Computed values

DFT (r2SCAN) predicts that Rh$_{4}$GaSi$_{3}$ (R3, rhombohedral) has an energy above hull of 43 meV/atom, a cohesive energy of 5.60 eV/atom, a states at Fermi level of 0.58 per eV per atom, an unenhanced Sommerfeld coefficient of 10.88 mJ/(mol K²) and a density of 8.89 g/cm³.
DFT (r2SCAN) gives La$_{2}$Au$_{4}$Zn$_{3}$Ga (P$\bar{4}$m2, tetragonal) an energy above hull of 11 meV/atom, a cohesive energy of 3.53 eV/atom, a states at Fermi level of 0.62 per eV per atom, an unenhanced Sommerfeld coefficient of 14.6 mJ/(mol K²), a density of 10.67 g/cm³ and a formation energy with spin-orbit coupling of -0.671 eV/atom.
DFT (r2SCAN) gives Sc$_{2}$HfCo$_{2}$ (C2/c, monoclinic) an energy above hull of 168 meV/atom, a cohesive energy of 4.92 eV/atom, a states at Fermi level of 0.74 per eV per atom, an unenhanced Sommerfeld coefficient of 8.70 mJ/(mol K²), a density of 7.33 g/cm³ and a formation energy with spin-orbit coupling of -0.146 eV/atom.
r2SCAN+U predicts that CeHg$_{2}$In$_{3}$Cl$_{6}$ (C2/m, monoclinic) has an energy above hull of 71 meV/atom, a states at Fermi level of 0.006 per eV per atom, an unenhanced Sommerfeld coefficient of 0.18 mJ/(mol K²) and a density of 4.59 g/cm³.
DFT (r2SCAN) predicts that Au$_{4}$SiSb (P$\bar{1}$, triclinic) has an energy above hull of 24 meV/atom, a cohesive energy of 3.49 eV/atom, a states at Fermi level of 0.27 per eV per atom, an unenhanced Sommerfeld coefficient of 3.84 mJ/(mol K²), a density of 12.74 g/cm³ and a formation energy with spin-orbit coupling of -0.013 eV/atom.
DFT (r2SCAN) gives Mg$_{5}$AgAu$_{2}$ (Pbam, orthorhombic) an energy above hull of 45 meV/atom, a cohesive energy of 2.68 eV/atom, a states at Fermi level of 0.29 per eV per atom, an unenhanced Sommerfeld coefficient of 5.44 mJ/(mol K²), a density of 7.01 g/cm³ and a formation energy with spin-orbit coupling of -0.400 eV/atom.
DFT (r2SCAN) predicts that KCoTaSe3 (P21/m) has an energy above hull of 24 meV/atom, a cohesive energy of 4.44 eV/atom, a states at Fermi level of 0.14 per eV per atom, an unenhanced Sommerfeld coefficient of 1.92 mJ/(mol K²), a density of 6.20 g/cm³ and a formation energy with spin-orbit coupling of -0.922 eV/atom.
DFT (r2SCAN) gives VCr$_{2}$Fe (F$\bar{4}$3m, cubic) an energy above hull of 118 meV/atom, a cohesive energy of 4.01 eV/atom, a states at Fermi level of 0.45 per eV per atom, an unenhanced Sommerfeld coefficient of 4.24 mJ/(mol K²) and a density of 6.74 g/cm³.
DFT (r2SCAN) gives Y4Mg3Bi (R-3m) an energy above hull of 80 meV/atom, a cohesive energy of 3.27 eV/atom, a states at Fermi level of 0.70 per eV per atom, an unenhanced Sommerfeld coefficient of 13.20 mJ/(mol K²), a density of 4.82 g/cm³ and a formation energy with spin-orbit coupling of -0.275 eV/atom.
r2SCAN+rVV10 gives BiNi$_{2}$Te$_{3}$ (P$\bar{3}$m1, trigonal) an energy above hull of 16 meV/atom, a cohesive energy of 3.52 eV/atom, a states at Fermi level of 0.58 per eV per atom, an unenhanced Sommerfeld coefficient of 8.22 mJ/(mol K²), a density of 8.50 g/cm³ and a formation energy with spin-orbit coupling of -0.208 eV/atom.
DFT (r2SCAN) gives La$_{6}$Co$_{3}$Te (P2$_{1}$/m, monoclinic) an energy above hull of 109 meV/atom, a cohesive energy of 4.32 eV/atom, a states at Fermi level of 0.68 per eV per atom, an unenhanced Sommerfeld coefficient of 16.1 mJ/(mol K²), a density of 6.63 g/cm³ and a formation energy with spin-orbit coupling of -0.312 eV/atom.
DFT (r2SCAN) gives SrAg6In4 (P-6) an energy above hull of 34 meV/atom, a cohesive energy of 2.78 eV/atom, a states at Fermi level of 0.40 per eV per atom, an unenhanced Sommerfeld coefficient of 10.4 mJ/(mol K²) and a density of 8.13 g/cm³.
DFT (r2SCAN) gives Pd$_{8}$In$_{2}$As (P4/mmm, tetragonal) an energy above hull of 5 meV/atom, a cohesive energy of 4.19 eV/atom, a states at Fermi level of 0.25 per eV per atom, an unenhanced Sommerfeld coefficient of 6.6 mJ/(mol K²) and a density of 10.85 g/cm³.
DFT (r2SCAN) gives HfTiCSb (P$\bar{3}$m1, trigonal) an energy above hull of 41 meV/atom, a cohesive energy of 6.09 eV/atom, a states at Fermi level of 0.59 per eV per atom, an unenhanced Sommerfeld coefficient of 5.56 mJ/(mol K²), a density of 9.27 g/cm³ and a formation energy with spin-orbit coupling of -0.786 eV/atom.
DFT (r2SCAN) gives Zr9Mo4Pd (P63/mmc) an energy above hull of 15 meV/atom, a cohesive energy of 5.71 eV/atom, a states at Fermi level of 1.01 per eV per atom, an unenhanced Sommerfeld coefficient of 33.3 mJ/(mol K²) and a density of 7.52 g/cm³.
DFT (r2SCAN) gives Sc$_{4}$Mn$_{3}$Al$_{16}$ (P4/mmm, tetragonal) an energy above hull of 101 meV/atom, a cohesive energy of 3.95 eV/atom, a states at Fermi level of 0.36 per eV per atom, an unenhanced Sommerfeld coefficient of 19.8 mJ/(mol K²) and a density of 3.29 g/cm³.